crystal  space group  functional  result
Sc2S3  Fddd  r2SCAN  electron density of states mass 1.1 m_e; effective density of conduction states at 300 K 3e+19 per cm³; distance to the next conduction band 0.00 eV; hole mass 0.79 m_e; hole density of states mass 1.4 m_e; effective density of valence states at 300 K 4e+19 per cm³
K2CuHgF6  I4/m  r2SCAN  electron density of states mass 2.2 m_e; effective density of conduction states at 300 K 7.9e+19 per cm³; distance to the next conduction band of its spin 1.94 eV; distance to the conduction bottom of the other spin 0.56 eV; hole mass 2.9 m_e; hole density of states mass 2.2 m_e
AmB2O4Cl  P-1, #2  r2SCAN  electron density of states mass 15 m_e; effective density of conduction states at 300 K 1.4e+21 per cm³; distance to the next conduction band of its spin 0.00 eV; distance to the conduction bottom of the other spin 2.52 eV; hole mass 27 m_e; hole density of states mass 16 m_e
C35H24N2O14Rh2  P-1, #2  r2SCAN+rVV10  electron density of states mass 4.4 m_e; effective density of conduction states at 300 K 2.3e+20 per cm³; distance to the next conduction band 0.39 eV; hole mass 2.3 m_e; hole density of states mass 6.9 m_e; effective density of valence states at 300 K 4.5e+20 per cm³
La2GaN3  C2/c, #15  r2SCAN  electron density of states mass 1.5 m_e; effective density of conduction states at 300 K 4.5e+19 per cm³; distance to the next conduction band 0.00 eV; hole mass 1.2 m_e; hole density of states mass 1.9 m_e; effective density of valence states at 300 K 6.4e+19 per cm³
Zn3BeSe4  P-43m  r2SCAN  electron density of states mass 0.16 m_e; effective density of conduction states at 300 K 1.7e+18 per cm³; distance to the next conduction band 0.78 eV; hole mass 0.73 m_e; hole density of states mass 2.4 m_e; effective density of valence states at 300 K 9.5e+19 per cm³
Li2Pb3Br8  C2/m, #12  r2SCAN+rVV10  electron density of states mass 0.76 m_e; effective density of conduction states at 300 K 1.7e+19 per cm³; distance to the next conduction band 0.55 eV; hole mass 1.3 m_e; hole density of states mass 1.6 m_e; effective density of valence states at 300 K 5.2e+19 per cm³
Bi2MgTiO6  P2_1/c, #14  r2SCAN  electron density of states mass 0.94 m_e; effective density of conduction states at 300 K 2.3e+19 per cm³; distance to the next conduction band 0.08 eV; hole mass 1.5 m_e; hole density of states mass 2.5 m_e; effective density of valence states at 300 K 9.7e+19 per cm³